DFT results

With r²SCAN+rVV10, we obtain for a NbTe₂(201̄) (C2/m)/WC(112̄0) (P6̄m2) junction a work of separation of 1.41 J/m^2, a minimum distance across the interface d_min of 2.57 Å and a contact potential difference V_CPD of 0.174 eV.

With r²SCAN, we obtain for cubic Cu₃PS₄ in P4̄3m, #215 an absorptive part of the interband relative permittivity at 3 eV of 8.6 and an absorptive part of the interband relative permittivity at 5 eV of 4.2.

With r²SCAN, we obtain for tetragonal Pt₄Si in I4/m, #87 a volume-specific absorption cross-section σ_abs/V of a small sphere in H₂O (400–700 nm) of 20 μm²/μm³ and a volume-specific absorption cross-section σ_abs/V of a small sphere in H₂O (700–1350 nm) of 4.5 μm²/μm³.

Calculations on tetragonal BiPuO₄ in I4₁/amd, #141 with r²SCAN yield a magnetic moment of 0.50 μB per atom.

With r²SCAN+U+rVV10 shifted to the HSE06 gap, we obtain for Rb2MgMnCl6 in R-3m a n(0) of 1.69, a high-frequency dielectric constant of 2.86, a 589 nm refractive index of 1.71, a long-wavelength Δn of 0.008, a birefringence at 589 nm of 0.008 and an Abbe value of 48.

With HSE, we obtain for the (101) surface of tetragonal AgCuIn₂S₄ in I4̄, #82 (S termination above In, from the bulk band edges) an E_vac − E_CBM of 4.92 eV.

Calculations on triclinic PtAg₄Au₇ in P1̄, #2 with r²SCAN yield a mean atomic volume of 17.2 Å³ per atom.

Calculations on hexagonal La₃Rh₂IrSn₃ in P6̄2m, #189 with r²SCAN yield a N(EF) of 0.79 per eV per atom.